{"compound": "Ir4ScY", "space_group": "#216", "method": "PET-OMat-S (machine-learned potential)", "volume of the unit cell [Å³]": 421.0, "number of formula units Z": 4}
{"compound": "B2 AgLi", "method": "DFT (PBEsol)", "volume of the unit cell [Å³]": 29.91, "number of atoms in the cell": 2}
{"compound": "InN2Sc", "space_group": "#166", "method": "DFT (PBE)", "volume of the unit cell (hexagonal axes) [Å³]": 147.4, "number of formula units Z": 3, "volume per atom [Å³]": 12.28}
{"compound": "NiTi2V3", "space_group": "#166", "method": "DFT (PBEsol)", "volume of the unit cell (hexagonal axes) [Å³]": 247.9, "number of atoms in the cell": 18, "volume per atom [Å³]": 13.77}